DFT results

When K2Hg(CN)4 in Fd-3m is calculated with BLYP, the unit cell volume (Z = 8) is 2295 Å³.
We ran DFT-r2SCAN on VZnC in C2/m and found that its unit cell volume is 1691 Å³ and its number of formula units Z is 52.
We ran r2SCAN+rVV10 on ScNi5Al4 in P4/mmm and found that its unit cell volume is 123.7 Å³, its number of atoms in the cell is 10 and its volume per atom is 12.37 Å³.
When Na2Tl2IrO6 in C2/m is calculated with DFT-r2SCAN, the conventional cell volume is 312.2 Å³, the number of atoms in the cell is 22 and the volume per atom is 14.19 Å³.
We ran r2SCAN+rVV10 on Bi9Sn8Te9 in C2/m and found that its unit cell volume (Z = 2) is 1722 Å³.
We ran HSE06+D3(BJ) on BiSbS2F2 in Pmn2_1 and found that its unit cell volume is 215.5 Å³, its number of formula units Z is 2 and its volume per atom is 17.96 Å³.
We ran BEEF-vdW on TiMo in I4/mmm and found that its cell volume V is 258.9 Å³ and its number of atoms in the cell is 16.
We ran DFT-PBE on Pd5AuSn2 in Amm2 and found that its unit cell volume is 272.4 Å³ and its number of formula units Z is 2.
We ran DFT-r2SCAN on Cu4TiTe4 in I-42m and found that its conventional cell volume (Z = 2) is 428.2 Å³.
We ran GFN1-xTB (tight binding) on Bi3Se4 in R-3m (remark: doubtful: it relaxed to a cell whose proportions differ from the given one's by over 8%) and found that its conventional cell volume (hexagonal axes, 21 atoms) is 542.2 Å³ and its volume per atom is 25.82 Å³.
We ran DFT-PBEsol on PbMgSSe in P4/mmm and found that its cell volume V is 95.08 Å³, its number of formula units Z is 1 and its volume per atom is 23.77 Å³.
When TaVPt8 in Cmmm is calculated with DFT-HSE06, the unit cell volume (Z = 2) is 302.2 Å³.
When NaCdPO4 in I-4 is calculated with DFT (LDA), the unit cell volume is 205.4 Å³ and the number of atoms in the cell is 14.
We ran DFT (LDA) on Ru3Ga in Pmma and found that its unit-cell volume is 104.9 Å³ and its number of atoms in the cell is 8.
We ran HSE06+D3 on KZn4(BO3)3 in P2/c and found that its volume of the conventional unit cell is 423.0 Å³ and its number of atoms in the cell is 34.
We ran DFT-r2SCAN on Th3Ni3Sn4 in I-43d and found that its unit cell volume (Z = 4) is 900.4 Å³.
We ran SG4 on MgPt6Cu in Fm-3m and found that its unit-cell volume (Z = 4) is 464.7 Å³ and its volume per atom is 14.52 Å³.
When TiSeTe in P-6m2 is calculated with r2SCAN+rVV10, the cell volume V (6 atoms) is 150.5 Å³ and the volume per atom is 25.09 Å³.
When Cs2HgMnCl6 in R-3m is calculated with DFT-r2SCAN, the volume of the conventional unit cell (hexagonal axes, 60 atoms) is 1760 Å³ and the volume per atom is 29.33 Å³.
When NbMn2Co3 in Cmmm is calculated with DFT-r2SCAN, the unit cell volume is 306.5 Å³ and the number of formula units Z is 4.
When Ag in Fm-3m is calculated with PBE+D3(BJ), the unit cell volume is 67.39 Å³ and the number of atoms in the cell is 4.
When Li2TaNbO6 in R3 is calculated with vdW-DF2, the cell volume V (hexagonal axes) is 340.4 Å³, the number of atoms in the cell is 30 and the volume per atom is 11.35 Å³.
We ran DFT-PBEsol on MgTaN2 in I4_1/amd and found that its cell volume V is 161.2 Å³ and its number of formula units Z is 4.
We ran TM on HgMg3Te3Se in Pm and found that its volume of the conventional unit cell (8 atoms) is 253.4 Å³.
We ran DFT-PBE on Y5Sc2B13 in Pm and found that its unit cell volume (Z = 1) is 243.8 Å³ and its volume per atom is 12.19 Å³.
When TiSiC2 in P3m1 is calculated with PET-OMat-S+D3(BJ) (machine-learned potential), the volume of the unit cell is 92.58 Å³ and the number of atoms in the cell is 8.
When CsScSe2 in R3m is calculated with DFT-r2SCAN, the volume of the conventional unit cell (hexagonal axes) is 353.3 Å³, the number of atoms in the cell is 12 and the volume per atom is 29.44 Å³.
We ran MACE-MPA-0 (machine-learned potential) on Nb2O5 in I4/mmm and found that its unit cell volume is 272.2 Å³ and its number of atoms in the cell is 14.
We ran r2SCANh on FeBr2 in P-3m1 and found that its unit-cell volume is 80.04 Å³ and its number of atoms in the cell is 3.
We ran DFT-r2SCAN on Co7As in Fm-3m and found that its unit cell volume (32 atoms) is 359.0 Å³.
We ran PET-MAD-S 1.6 (machine-learned potential) on Cd3HgSe4 in P-43m and found that its conventional cell volume is 232.8 Å³, its number of atoms in the cell is 8 and its volume per atom is 29.10 Å³.
When Ga3PAs2 in C222_1 is calculated with PET-MAD-S 1.6 (machine-learned potential), the unit cell volume (24 atoms) is 526.2 Å³ and the volume per atom is 21.93 Å³.